First-principles data

We ran DFT-LDA on tetragonal FeInPBr (space group P4mm) (remark: another spin order may be lower) and found that its net magnetic moment is 2.19 μB per formula unit.
When Hf6MnP2 (space group P-62m) is calculated with DFT (PBEsol) (remark: other calculations of this phase find no net moment), the total magnetic moment per formula unit is 1.06 μB.